Simulation summary

Compound  Functional  Theoretical first layer's gap [eV]  Theoretical second layer's gap [eV]
interface of YLuO₃ with KNbO₃ on a (001) KNb₀.₇₅Sb₀.₂₅O₃ substrate  a dielectric-dependent hybrid with spin–orbit coupling  6.343  2.904